Crystal, Symmetry, Functional, Result
In2GaAsS3, "P3m1, #156", HSE06+D3, unit cell volume (7 atoms) 159.7 Å³; volume per atom 22.82 Å³
ordered LaPd2Sn1.5Si0.5, "P-4m2, #115", HISS, unit cell volume 215.0 Å³; number of atoms in the cell 10